Simulation summary

[GW (G₀W₀@r²SCAN)] tetragonal BiMgRb in P4/nmm, tetragonal: computed widest gap near the Fermi level = 0.863 eV, computed gap between filled and empty levels = 0.863 eV
[DFT-HSE06] rhombohedral KP3Zn4 in R-3m, rhombohedral, Ba replacing K (remark: further charges may be stable): transition level above valence band (+1/0) = 1.20 eV, transition level below conduction band (+1/0) = 0.00 eV
[r²SCAN+U+rVV10] monoclinic F8SnTi in P21, monoclinic: volume = 15.1 Å³/atom
[r²SCAN+U] orthorhombic CrGa2O8Sb in Cmmm, orthorhombic: mean Bader basin volume (Ga) = 6.9 Å³, mean Bader basin volume (Cr) = 6.4 Å³, mean Bader basin volume (Sb) = 8.9 Å³, mean Bader basin volume (O) = 11.6 Å³